| Crystal | Symmetry | Method | Remark | Result |
|---|---|---|---|---|
| C6Br3F3 | C2/c | r2SCAN+D3(BJ) | - | conventional cell volume (Z = 4) 808.7 Å³ |
| Cu5Co3 | R-3m, #166 | GGA-PBEsol | - | conventional cell volume (hexagonal axes) 263.5 Å³; number of formula units Z 3 |
| C6H9BrN2Se2 | C2/c | r2SCAN+D3(BJ) | doubtful: the cell isn't fully relaxed | unit-cell volume (Z = 8) 1911 Å³ |
| La2CdN2 | I4/mmm, #139 | SOGGA | - | volume of the conventional unit cell (Z = 2) 186.9 Å³ |
| Ca2RuIn | Pmma | r²SCAN | - | unit-cell volume (Z = 2) 221.3 Å³; volume per atom 27.66 Å³ |
| Ga3AsSb2 | P3m1, #156 | PET-OMat-S (machine-learned potential) | - | conventional cell volume (Z = 1) 167.7 Å³; volume per atom 27.95 Å³ |
| V2Mo6MnFe | R3m | r²SCAN | - | conventional cell volume (hexagonal axes, Z = 3) 439.5 Å³ |
| magnesium sulfate (MgSO4) | Pnma, #62 | r²SCAN | - | unit cell volume 272.9 Å³; number of atoms in the cell 24 |
| GdPdBi | F-43m | r²SCAN | - | unit cell volume (Z = 4) 304.7 Å³ |
| Cd3ZnBa | I4mm, #107 | GGA-PBEsol | - | cell volume V 255.7 Å³; number of formula units Z 2 |
| zinc-blende NbN | F-43m | PW91 | - | unit cell volume 108.1 Å³; number of atoms in the cell 8 |
| MgAl2GeO6 | P-1 | r²SCAN | - | unit cell volume (Z = 2) 180.8 Å³ |
| Si3C2Ge | P3m1, #156 | PET-MAD-S 1.6 (machine-learned potential) | - | conventional cell volume 78.75 Å³; number of formula units Z 1 |
| Al3In3Sb5P | Cm, #8 | PET-OMat-S+D3(BJ) (machine-learned potential) | - | cell volume 725.5 Å³; number of formula units Z 2 |
| Pt7OsRu8Sc15Si | Cm, #8 | GGA-PBEsol | - | unit cell volume 1030 Å³; number of formula units Z 2 |
| ordered Cs0.5Rb1.5KAs | P3m1, #156 | r2SCAN+rVV10 | - | volume of the unit cell (8 atoms) 323.7 Å³ |